Computed values

- NaFe2AsO12S2 (P-1): r2SCAN+rVV10 cell volume V 455.4 Å³, number of formula units Z 2
- Ag-Ni-Sn compound Ag3Ni3Sn2 (Pmm2): PET-OMat-S (machine-learned potential) cell volume V (8 atoms) 128.1 Å³